1. Mo3AsSe3 (space group #176): DFT (PBE) total spin moment per formula unit 0.68 μB
2. ZnTc2Ti3 (space group #164): r²SCAN+rVV10 total spin moment per formula unit 0.00 μB
3. CdAu2Ce (space group #225): r2SCAN meta-GGA total magnetic moment per formula unit 1.16 μB
4. PbTe3 (space group #11): optB86b-vdW total spin moment 0.00 μB/formula unit
5. PtCrS4 (space group #10): RPBE (remark: another spin order may be lower) magnetic moment 2.41 μB per formula unit
6. Ga4Mn13Ge2Sb2O28 (space group #12): r²SCAN+U (remark: the magnetic order is undecided) total magnetic moment 5.00 μB/formula unit
7. IrGa2 (space group Cmcm): r²SCAN+rVV10 total moment μ_tot 0.00 μB per formula unit
8. CrMnCuF6 (space group #163): r2SCAN meta-GGA (remark: another spin order may be lower) magnetic moment 8.00 μB per formula unit
9. orthorhombic CrAs: DFT (PBE) (remark: other calculations of this phase find no net moment) total magnetic moment 2.43 μB per formula unit
10. Gd5AsSb4 (space group I4/mmm): PBEsol+U (remark: another spin order may be lower) magnetic moment 35.07 μB/formula unit
11. MgNi3In2 (space group P-3m1): r2SCAN meta-GGA total magnetic moment 0.00 μB per formula unit
12. Ba3SnSi3Se (space group R3c): r²SCAN+rVV10 total magnetization per formula unit 0.00 μB
13. Ni2Y2Li3Sb3 (space group #156): r2SCAN meta-GGA net moment 0.00 μB/formula unit
14. RuBa3NaO6 (space group #167): r2SCAN meta-GGA total magnetic moment per formula unit 0.00 μB
15. Pd3La3Sb4 (space group #220): r²SCAN+rVV10 magnetic moment 0.00 μB/formula unit
16. Ga6FeDy2 (space group #225): r2SCAN meta-GGA (remark: 4f moments left out) total spin moment per formula unit 2.20 μB
17. BaCrF6 (space group R-3m): r²SCAN+rVV10 magnetic moment 2.0 μB/formula unit
18. InPt5Mn (space group #123): r2SCAN meta-GGA magnetic moment per formula unit 4.38 μB
19. AgAl2F7 (space group P-1): r2SCAN meta-GGA total spin moment 0.00 μB/formula unit
20. RuFrCl2F4 (space group #2): MS-PBEl (remark: not the ground state) net moment per formula unit 3.00 μB
21. MgHfSb (space group P4/nmm): r2SCAN meta-GGA net magnetic moment 0.00 μB/formula unit
22. CaZn7Ta8O28 (space group C2): r²SCANh net moment 0.00 μB/formula unit
23. Rh2NiCu5 (space group C2/m): r2SCAN meta-GGA (remark: another spin order may be lower) total magnetic moment 1.22 μB per formula unit
24. NiMg3O4 (space group #65): SCAN (remark: other calculations of this phase find no net moment) total magnetic moment 2.0 μB per formula unit
25. H6O2TeCl6 (space group #148): r2SCAN meta-GGA total magnetic moment 0.00 μB/formula unit
26. Co2RuSn (space group Fm-3m): WC total magnetization per formula unit 4.06 μB
27. phase III KNO3: r2SCAN meta-GGA total magnetic moment 0.00 μB per formula unit
28. EuSe2 (space group #140): revPBE+D3 (remark: in its own antiferromagnetic order) net magnetic moment 0.00 μB per formula unit
29. SrCu (space group P63/mmc): rev-vdW-DF2 total spin moment 0.00 μB per formula unit
30. KCrTe2 (space group R-3m): r²SCAN+rVV10 total magnetic moment 3.0 μB/formula unit
31. Mn3O4 (space group #166): r²SCAN+U net magnetic moment 0.00 μB/formula unit
32. YB3O6 (space group #15): r²SCAN+rVV10 magnetic moment per formula unit 0.00 μB